DFT results

HSE run on Sc0.5In1.5Si2O7 in C2/m, random alloy finished: bandgap calculated with spin–orbit coupling (SOC) = 5.12 eV, computed band gap bowing parameter = 0.89 eV
r²SCAN run on AuLa2Pd3Si4 in #115 finished: plasma frequency = 4.75 eV, square root of the mean-square Fermi velocity = 6.52 ×10⁵ m/s, product of electrical resistivity ρ and carrier mean free path λ = 14.4 ×10⁻¹⁶ Ω m², ħω_p,min = 3.57 eV, Drude plasma energy (maximum over directions) = 5.24 eV, electrical resistivity times electron mean free path (ρ·λ) for transport along the best axis = 12.0 ×10⁻¹⁶ Ω m²
r2SCAN+rVV10 run on Cmcm titanium disilicide (010)/Pm-3m YPd3(100) interface finished: ideal work of separation (W_sep) = 4.36 J/m², shortest nearest-neighbour distance across the interface = 2.36 Å, interfacial contact potential = 0.43 eV
PBEsol+DMFT at 600 K with a fixed double counting run on Sr2CoRh2 in P-3m1, double counting: fixed, bands: pbesol, kelvin: 600 finished: magnetic-ion share of the DMFT DOS at the gap edge where that share is smaller (0 if gapless or if a wide band sets the gap) = 0.00 %